First-principles data

Pt (100) [Fm-3m] grown on AlInAs2 (001) [P-4m2] [zincblende (100)] was studied in r2SCAN+rVV10 (remark: this method failed a lab check: work of separation), where its work of separation per unit area equals 2.42 J/m^2.

Within r2SCAN+rVV10, Cmcm CaTi2O4(021) on Pnma NiSi(001) is found to have a work of separation per unit area of 3.06 J/m^2, a shortest film–substrate distance of 1.70 Å and a contact potential across the interface of -0.696 eV.

the samarium platinum germanide SmPt2Ge2 (space group P4/nmm, no. 129) was studied in r²SCAN, where its reflectivity at 450 nm equals 39 %, its reflectivity at 550 nm equals 45 %, its reflectivity at 633 nm equals 55 % and its reflectivity at 650 nm equals 56 %.

Within r2SCAN with HSE06 band edges, a-HfSiO4 with a W3Cd metal gate (remark: a learned potential made the glass; doubtful) is found to have a hole barrier height of 4.758 eV.

Within HSE06 with spin–orbit coupling, conduction-band electrons in monoclinic BaBiO3 (space group C2/m, no. 12) is found to have a highest power factor normalised by the relaxation time at 300 K with a Seebeck coefficient of magnitude no less than 100 microvolts per K of 4.3 ×10¹⁰ W/(m K² s) and a highest power factor normalised by the relaxation time at 600 K with a Seebeck coefficient of magnitude no less than 100 microvolts per K of 20 ×10¹⁰ W/(m K² s).

rutile MnF2 (space group P4_2/mnm, no. 136) was studied in r2SCAN+U shifted to the HSE06 gap, where its refractive index for 589 nm light polarised normal to the c axis equals 1.50 and its index of refraction along c at a wavelength of 589 nm equals 1.52. Measurements on it find a refractive index of 1.476 (at 632.8 nm, in the basal plane, immersion and refractometer) and a refractive index of 1.501 (at 589 nm, along c).

Zr3Ti3SiAs2 (space group P-62m, no. 189) was studied in r²SCAN, where its stiffness matrix element C11 equals 260 GPa, its stiffness matrix element C12 equals 92.0 GPa, its stiffness matrix element C13 equals 91.5 GPa, its stiffness matrix element C33 equals 244 GPa and its stiffness matrix element C44 equals 104 GPa.

YFeCo2 (space group R-3m) was studied in r2SCAN with spin–orbit coupling, where its m_orb(Co) for M ∥ c equals 0.090 Bohr magnetons and its orbital moment per Co atom (M ∥ a) equals 0.084 Bohr magnetons.

Within HSE, the calcium titanium iridium oxide Ca2TiIrO6 (space group P2_1/c, no. 14) is found to have a calculated bandgap energy of 1.03 eV.

Within r2SCAN+SOC, the tantalum titanium nitride TaTi7N4 (space group C2/m, no. 12) (two widely spaced dopants) (remark: doubtful: it includes the strain energy of another functional's geometry) is found to have a binding energy E_b of the defect pair (negative for attraction) of 0.062 eV.

KLiCu2Se2 (space group P-3m1) was studied in r²SCAN, where its hole eff. mass (ab plane) equals 0.36 mₑ and its c-axis hole mass m_h,c equals 7.8 mₑ.

Tl2Ag2TiS4 (space group P42/mcm) was studied in r2SCAN+rVV10, where its average volume per atom equals 24.7 Å3/atom.

Within HSE, P-4m2 AlInAs2(112) [zincblende (110)] on I-42d AgInSe2(110), fit 2 (remark: not checked against measurements) is found to have a valence band offset E_v(film) − E_v(substrate) of 0.36 eV and a conduction band offset E_c(film) − E_c(substrate) of 0.88 eV.

Within r²SCAN, MoCr2C (space group Cmcm) is found to have a stiffness matrix element C44 of 146 GPa, a stiffness matrix element C55 of 211 GPa and a stiffness matrix element C66 of 200 GPa.

the Cr-Ga compound Cr7Ga (space group I4/mmm, no. 139) was studied in GGA-PBEsol (remark: doubtful), where its average volume per atom equals 11.7 Å3/atom.

Within r²SCAN, the Sr-Ca-Sn compound SrCaSn (space group P31m, no. 157) is found to have a cell parameter a of 8.490 Å and a cell parameter along the c axis of 5.073 Å.

WMo3Se4S4 (space group P-6m2) was studied in r2SCAN+rVV10, where its 3p orbital population per S atom (occupied states) equals 4.3 and its occupied S 3p band centre relative to the VBM equals -4.10 eV.

monoclinic In2Ge2O7 (-3.6% equibiaxial strain in (100), other strain components zero) was studied in HSE, where its calculated lowest direct bandgap equals 4.418 eV, its E(ε) − E(0) equals 37.35 meV/atom and its mean in-plane stress (negative in compression) equals -13.12 GPa. In the lab, unstrained In2Ge2O7 (C2/m) shows a band gap of 4.43 eV.

Within r²SCAN, the copper palladium telluride CuPd2Te2 (space group Ibam, no. 72) is found to have a ρλ along the worst axis of 20.4 ×10⁻¹⁶ Ω m².

C16H12N2O (space group P1, no. 1) was studied in r2SCAN+rVV10, where its enthalpy of formation equals 0.01 eV atom⁻¹.

Within HSE, BaCl2·H2O (space group Pnma, no. 62) is found to have a calculated minimum direct band gap of 6.61 eV and a calculated band gap including spin-orbit coupling of 6.58 eV.

Within r²SCAN, Ti2Mn2CoIrGe2 (space group P-4m2, no. 115) is found to have an ε_1 at 633 nm of 31 and an ε_2 at 633 nm of 27.

C22H18CuLu2N2O18 (space group P-1, no. 2) was studied in r2SCAN+rVV10, where its stiffness matrix element C45 equals 2.7 GPa, its stiffness matrix element C46 equals 7.2 GPa and its stiffness matrix element C56 equals 8.4 GPa.

the rubidium platinum selenide Rb2Pt3Se4 (space group Fmmm, no. 69) was studied in r2SCAN+rVV10, where its CBM effective mass equals 0.71 mₑ.